formula; symmetry; case; functional; remark; result; measured
Ir2SiO6; P63/mcm; -; DFT-r2SCAN; -; energy of formation -1.25 eV per atom; -
ZrB2(0001)/BaCl2(001) interface, lattice match 3; -; -; r2SCAN+rVV10 with HSE06 band edges; this method failed a lab check: a barrier's change between two metals on one substrate; "electron barrier 0.582 eV; hole barrier 5.67 eV"; -
arsenic dioxide; Pnma; F dopant on an O site (F_O), Wyckoff 4c, x = 0.41, y = 0.25, z = 0.44; r2SCAN+rVV10 with HSE06 band edges; further charges may be stable; "transition level above valence band (+1/-1) 2.72 eV; transition level below conduction band (+1/-1) 2.81 eV"; -
Cd5Ca2(010) surface; Ibam; -; DFT-r2SCAN; -; surface energy 0.63 J/m²; -
AcN; P63mc; -; r2SCANh; -; "computed least direct gap 1.54 eV; density 8.05 g/cm³"; -
Cd5Mg2Te7; R3m; -; PBEsol+D3(BJ); -; hole mass (harmonic mean over directions) 0.221 m_e; -
rhombohedral bismuth triiodide; -; -; r2SCAN+rVV10; -; energy of formation -0.51 eV per atom; formation enthalpy = -150 kJ/mol, or -0.389 eV/atom (298 K)
Wadsley–Roth VNb9O25; -; O vacancy (Vac_O), at (x, y, z) = (0.18, 0.78, 0.01), Wyckoff 8g; DD-RSH-CAM; "further charges may be stable; By its imaginary polar vibration the perfect crystal would distort at 0 K, and these numbers are for the undistorted form"; "transition level above valence band (+2/+1) 4.52 eV; transition level below conduction band (+2/+1) 0.00 eV; transition level above valence band (+1/0) 4.52 eV; transition level below conduction band (+1/0) 0.00 eV"; -
ZnMgS2; P-4m2; +1.5% (001) biaxial strain; DFT-HSE06; without LO-TO splitting; top optical phonon 348 cm⁻¹; -
PuRb6I8; R-3; -; r2SCAN+U; -; "mean Bader charge (Rb) 0.84 e; mean Bader charge (Pu) 1.41 e; mean Bader charge (I) -0.80 e"; -
AlRuBi2O6; R-3m; -; DFT-r2SCAN; -; "density of states within about 0.2 eV of the Fermi level 0.286 states/eV per atom; spin polarisation near the Fermi level -99.99 %; largest spin moment on one atom 0.787 μB"; -
Co2HoGe2(101) surface; I4/mmm; outermost layer Ho, subsurface Co and, on the other side, outermost layer Co, subsurface Ge; DFT-r2SCAN; -; "mean surface energy 1.87 J/m²; mean tensile surface stress averaged over directions 0.3 N/m"; -
AlGaNSb; Pmc21; -; DFT-r2SCAN; -; volume 18.3 Å³ per atom; -
GaAl4Sb5; Imm2; electrons; HSE06 + spin-orbit coupling; -; highest power factor over relaxation time (with a coefficient of at least 100 microvolt per K, 300 K) 17 ×10¹⁰ W/(m K² s); -
lithium borohydride monoammoniate; Pnma; C dopant on a N site (C_N); r2SCAN+rVV10 with HSE06 band edges; -; "transition level above valence band (+1/0) 3.70 eV; transition level below conduction band (+1/0) 3.68 eV; transition level above valence band (0/-1) 5.18 eV; transition level below conduction band (0/-1) 2.20 eV"; -
Eu6OsO12; R-3; -; DFT-r2SCAN; -; "magnetisation 1.63 T; spin polarisation at Fermi level 100 %"; -
Sn2Zr2Y3Sb; I4/mmm; -; DFT-r2SCAN; -; energy of formation -0.86 eV per atom; -
WMnBaO6; P312; -; r2SCAN+U shifted to the HSE06 gap; -; "refractive index at 589 nm (across c) 2.22; refractive index at 589 nm (along c) 2.07"; -
Na2Ca3Si6O16; P-1; interstitial Si; DFT-HSE06; -; "transition level above valence band (+4/+2) 2.80 eV; transition level below conduction band (+4/+2) 3.29 eV; transition level above valence band (-1/-2) 5.33 eV; transition level below conduction band (-1/-2) 0.76 eV"; -
B3 beryllium sulfide; -; Al dopant on a Be site (Al_Be); r2SCAN with HSE06 band edges; -; "transition level above valence band (+1/0) 3.99 eV; transition level below conduction band (+1/0) 0.10 eV"; -
amorphous Zr2Al2O7; -; interstitial Cu (Cu_i), avg. over sites; DFT-HSE06; "this method missed its lab check; a learned potential made the glass"; "vertical level above valence band (charge +3 to +2) 1.66 eV; vertical level below conduction band (charge +3 to +2) 3.56 eV; vertical level above valence band (charge +2 to +1) 3.75 eV; vertical level below conduction band (charge +2 to +1) 1.52 eV; vertical level above valence band (charge +1 to +2) 0.57 eV; vertical level below conduction band (charge +1 to +2) 4.70 eV"; -
Fe4Zr3Hf; P4/mmm; -; DFT-r2SCAN; -; bulk modulus 131 GPa; -
Mo2V4C5; C2/m; -; DFT-PBEsol; -; bulk modulus 246 GPa; -
C8HCsN4O2; P-1; -; r2SCAN+rVV10 and r2SCAN; -; "strongest infrared line 3173 cm-1; strongest infrared line's intensity 3122 km/mol; total infrared intensity 9803 km/mol; highest polar longitudinal frequency 3205 cm-1"; -
LaBiO3; R3c; at 300 K; DFT-r2SCAN; -; "lattice thermal conductivity 2.6 W/(m K); isotopically pure lattice thermal conductivity 2.6 W/(m K); lattice thermal conductivity in 100 nm grains 2.1 W/(m K); lattice thermal diffusivity 1.2 mm²/s; isochoric heat capacity 2.10 MJ/(m³ K); heat capacity weighted anharmonic linewidth percent of frequency 4.3"; -
Sn2Pd4Ti3; P-3m1; -; DFT-r2SCAN; -; states at Fermi level with spin-orbit coupling 0.45 per eV per atom; -
Sc4Cu3Te8; Imm2; -; r2SCAN+rVV10; -; states at the Fermi level 0.24 per eV per atom; -
MoSi2-type Ti2Pd; I4/mmm; Al substituting for Pd, 1 in 9; PET-OMat-S (machine-learned potential); -; substitution energy 0.70 eV; -
VTe4(101) surface; P4/mcc; outermost layer Te, subsurface Te and V; r2SCAN+rVV10; -; moment within spheres of topmost atoms (V) 1.43 μB; -
MoLaO4; P4/nbm; -; r2SCAN+U; -; "electron density of states mass 1.2 m_e; effective density of conduction states at 300 K 3.1e+19 per cm³; distance to the next conduction band of its spin 1.30 eV; hole mass 1.4 m_e; hole density of states mass 1.4 m_e; effective density of valence states at 300 K 3.9e+19 per cm³"; -
PuLa3K4Te8; R-3m; -; r2SCAN+rVV10; -; electron mass (in the ab plane) 7.9 m_e; -
Mg3HgS4; P-43m; -; PBEsol+D4; -; "elastic constant C44 25.68 GPa; Poisson's ratio (Hill average) 0.372; longitudinal speed of sound in a polycrystal 4.764 km/s; transverse speed of sound in a polycrystal 2.147 km/s; elastic Debye temperature 254.3 K"; -